Computed values

cubic aluminum tantalate (F-43m), on the lattice of AlVO4; G0W0+BSE; binding energy of the lowest direct exciton: 1.623 eV; energy of the lowest bright exciton: 6.610 eV; refractive index at 589 nm with excitons: 1.555
rhombohedral Tl3SbS3 (R3m); r2SCAN and r2SCAN+rVV10; largest Pockels coefficient: 2.11 pm/V; largest n3r: 56.4 pm/V; largest n3r over the permittivity along the field: 2.43 pm/V
trigonal GeSi5C2(11-20) slab (P3m1), 6.7 Å film; r²SCAN; surface electron affinity: 4.6 eV
Y5CoGa2 (Pbam); r²SCAN; quadrupole coupling size (Ga): 32.3 MHz; highest NQR line (Ga): 16.1 MHz
bcc Nb(100) deposited on cubic CaSe(100); r2SCAN+rVV10 with HSE06 band edges (remark: this method failed a lab check: a barrier's change between two metals on one substrate); electron barrier: 0.257 eV; hole barrier: 2.59 eV
tetragonal BeCd4Se5 (I-4); r2SCAN+rVV10 and r2SCAN (remark: signs depend on the cell's orientation); piezoelectric stress coefficient (e14): 0.17 C/m²; piezoelectric stress coefficient (e15): 0.11 C/m²; piezoelectric stress coefficient (e31): 0.13 C/m²; piezoelectric stress coefficient (e36): 0.16 C/m²
triclinic C16H34Cu2N8O2PtS4 (P-1); r2SCAN+rVV10; site moments (Cu): 0.64 μB; site moments (O): 0.08 μB
orthorhombic vanadium monoselenide (Cmcm), point defect W_V, 1 in 16; r²SCAN; lattice constant a: 3.843 Å; lattice constant b: 6.362 Å; lattice constant c: 6.020 Å; mean distance from the doped site to its 6 nearest neighbours: 2.635 Å; change in volume per atom: -0.410 %